Calculated properties

| crystal | symmetry | system | method | remark | result |
|---|---|---|---|---|---|
| Y3Co4B4N3 | I4/mmm | - | r²SCAN | - | nearest neighbours (B–N) 1.50 Å; nearest neighbours (Co–B) 2.03 Å; nearest neighbours (Y–N) 2.36 Å |
| monoclinic CaAgScS3 | #11 | iron on the scandium site, under the most favorable growth conditions for the defect | r²SCAN with HSE06 band edges | - | formation energy with Fermi level at valence band top (charge +1) 1.01 eV; formation energy with Fermi level at valence band top (charge 0) 0.59 eV; formation energy with Fermi level at valence band top (charge -1) 1.14 eV; formation energy with Fermi level at valence band top (charge -2) 2.64 eV; formation energy with Fermi level at valence band top (charge -3) 4.69 eV |
| orthorhombic Si4C3Ge | #31 | boron on the carbon site (site 1 of 3), 1/12 substitution | DFT-LDA | doubtful: it includes the strain energy of another functional's geometry | substitution energy -0.10 eV |
| trigonal Ba3Sc2TaO9 | #164 | - | r²SCAN | - | field gradient Vzz (Sc) -0.26 ×10²¹ V/m²; field gradient's asymmetry (Sc) 0.00; quadrupole coupling size (Sc) 1.39 MHz; highest NQR line (Sc) 0.298 MHz; field gradient Vzz (Ta) 0.42 ×10²¹ V/m²; field gradient's asymmetry (Ta) 0.00 |
| rhombohedral Y2Sc2GaN5 | #166 | neutral scandium self-interstitial, 30 atoms/cell | HSE | - | calculated widest gap near the Fermi level 0.729 eV; calculated gap between filled and empty levels 0.000 eV |
| tetragonal Nb2Pd(100) | #140 | 6.3 Å thick | r²SCAN | - | surface energy 2.03 J/m² |
| orthorhombic CrTe2 | #58 | under biaxial strain of +0.5% in the (001) plane | MACE-MPA-0 (machine-learned potential) | not the ground state | volume 25.9 Å³ per atom |
| monoclinic HgBeTe2 | #8 | - | r²SCAN + spin-orbit coupling | The undoped crystal's own electrons and holes change the coefficient by 10 μV/K or more up to 10¹⁸ per cm³ at 900 K, and the second set's often at heavier doping and lower temperature too. Those values hang on the gap, and on giving electrons and holes the same relaxation time. r2SCAN usually makes a gap too narrow. HSE06 gives these bands a gap of 1.37 eV | undoped conductivity over relaxation time (600 K) 0.00031 ×10¹⁸ per Ω m s; undoped conductivity over relaxation time (900 K) 0.016 ×10¹⁸ per Ω m s |